First-principles data

## Cs2Sc2PaSe6 in C2/m
r2SCAN+rVV10 shifted to the HSE06 gap results
refractive index n (λ → ∞): 2.26
ε_inf: 5.09
refractive index n (λ = 589 nm): 2.36
optical birefringence (λ → ∞): 0.183
birefringence Δn at 589 nm: 0.229
direct-transition absorption onset at α = 1 × 10⁴ cm⁻¹: 1.86 eV

## Mg3B2N4 in Ccce
DFT-HSE06 results
total magnetic moment per atom: 0.00 Bohr magnetons per atom

## La6YIn2 in C2/m
DFT-r2SCAN results
real part of the dielectric function at 633 nm: -12
absorptive part ε2 of the complex permittivity for 633 nm light: 25

## Ni3Ir in Pmmn
DFT-r2SCAN results
remark: metallic, and in good metals electrons carry most of the heat
K/μ: 3.04
compressional wave velocity: 5.19 km s⁻¹
transverse sound velocity: 2.48 km s⁻¹
average acoustic velocity: 2.79 km s⁻¹
θ_Debye: 367 K
amorphous limit of the lattice thermal conductivity: 1.1 W/m·K

## TiZr4S3Se7 in P3m1
r2SCAN+D3(BJ) results
lowest zone-centre optic mode frequency (negative when imaginary): 15.28 cm^-1

## film of TaSb2(20-1) [C2/m] on CsH(100) [Fm-3m]
r2SCAN+rVV10 with HSE06 band edges results
remark: this method failed a lab check: a barrier's change between two metals on one substrate
electron injection barrier: 2.68 eV
hole injection barrier: 0.540 eV

## LiScPb in F-43m
DFT-HSE06 results
theoretical E_gap: 1.06 eV

## YCo2Al9 in P6/mmm
DFT-r2SCAN results
bulk modulus B: 100 GPa